DFT results

| formula | symmetry | case | theory | result |
|---|---|---|---|---|
| strontium iron chromium oxide (Sr2FeCrO6) | P1, no. 1 | - | r2SCAN+U | Fe 3d orbital occupancy per atom 5.7; normalized first moment of the occupied Fe 3d projected density of states about the VBM -5.75 eV; Cr 3d orbital occupancy per atom 3.9; normalized first moment of the occupied Cr 3d projected density of states about the VBM -3.92 eV; O 2p orbital occupancy per atom 5.1; normalized first moment of the occupied O 2p projected density of states about the VBM -2.67 eV |
| MnCr2TeO8 | Cmmm, no. 65 | 600 K | r2SCAN+U | heat-carrier mean free path (median) 34 nm; median speed of heat-carrying phonons 4.2 km s⁻¹; median relaxation time of heat-carrying phonons 7.6 ps |
| MgCd3Se2Te2 | Cmm2, no. 35 | - | PBEsol | transverse elastic wave velocity in the polycrystal 1.639 km s⁻¹; Debye temperature from elastic wave velocities 175.5 K |
| HgAtF | P-1 | - | r2SCAN+rVV10 shifted to the HSE06 gap | calculated optical absorption onset relative to Eg 0.25 eV; optical absorption edge at 10 μm⁻¹ (direct transitions only) 2.54 eV; direct absorption coefficient at 589 nm 6.1 per μm; ideal solar cell efficiency for a 0.5 μm thick absorber with direct absorption only 26.7 % |
| intermetallic Zr6MoIr5 | Cmmm, no. 65 | - | r2SCAN | imaginary part of the dielectric constant due to interband transitions at 0.5 eV 65; imaginary part of the dielectric constant due to interband transitions at 0.75 eV 41; imaginary part of the dielectric constant due to interband transitions at 1 eV 30; imaginary part of the dielectric constant due to interband transitions at 1.25 eV 24; imaginary part of the dielectric constant due to interband transitions at 1.5 eV 23; imaginary part of the dielectric constant due to interband transitions at 2 eV 22 |
| Ra3Sr3S2O4 | P-1, no. 2 | - | PET-MAD-S 1.6+D3(BJ) (machine-learned potential) | modulus of rigidity (Hill average) 21.29 GPa; Young's modulus (Voigt–Reuss–Hill average) 54.01 GPa; frequency of the highest optical mode at Γ in the computed cell 410.8 1/cm; Poisson's ratio (Voigt–Reuss–Hill average) 0.268; longitudinal sound velocity vl (polycrystalline) 3.410 km s⁻¹; transverse elastic wave velocity in the polycrystal 1.919 km s⁻¹ |
| barium yttrium zinc germanide (BaYZn2Ge2) | P-3m1, no. 164 | - | r2SCAN | ratio of absorption cross-section to particle volume for a small sphere suspended in water at wavelengths of 400 to 700 nm 16 μm²/μm³; ratio of absorption cross-section to particle volume for a small sphere suspended in water at wavelengths of 700 to 1350 nm 3.5 μm²/μm³ |
| SnP2Se3S3 | R3, no. 146 | 300 K | r2SCAN+rVV10 | lattice contribution to the thermal conductivity parallel to a 4.4 W/(m·K); lattice contribution to the b-axis thermal conductivity 4.4 W/(m·K); lattice thermal conductivity κl in the c direction 1.2 W/(m·K) |
| potassium technetium fluoride (KTcF8) | P4/nmm, no. 129 | - | r2SCAN | electron effective mass for density of states calculations 15 m₀; Nc at room temperature 1.4e+21 per cm³; energy of the next conduction band above the lowest one 0.00 eV; effective mass of a hole (m*h) 17 m₀; density-of-states mass md* for holes 14 m₀; effective valence band density of states (300 K) 1.3e+21 per cm³ |
| strontium calcium selenide (SrCa2Se3) | Immm, no. 71 | - | r2SCAN+rVV10 | C44 26.5 GPa; C55 49.7 GPa; C66 26.7 GPa |
| BeZnSi2As4 | P-42c, no. 112 | - | DD-RSH-CAM with spin-orbit coupling | calculated bandgap energy 1.18 eV |
| intermetallic BaRhIn3Sn | Pmma, no. 51 | - | r2SCAN | average Ba Bader charge 1.21 e; average Rh Bader charge -0.99 e; average In Bader charge 0.02 e; average Sn Bader charge -0.28 e |
| Bi/GaN(000-1) Schottky contact | - | - | r2SCAN | interfacial energy γ 1.35 J/m^2 |
| SrZnSn3 | I4mm | - | r2SCAN | volume 27.8 Å³/atom |
| intermetallic Al3PtCu4 | P2/m, no. 10 | - | r2SCAN | average distance from the Al site to its 12 nearest neighbors 2.684 angstrom |
| tantalum nitride (Ta4N5) | I4/m, no. 87 | Y substitutional on Ta, 1-in-16 replacement | MACE-MPA-0 (machine-learned potential) | substitution energy -0.74 eV |